Compound & Space group & Case & Functional & Cleavage energy [J/m²] \\
\hline
W2S3Se & P2/m & sheet, 1 layer & PET-OMat-S+D3(BJ) (machine-learned potential) & 0.54 \\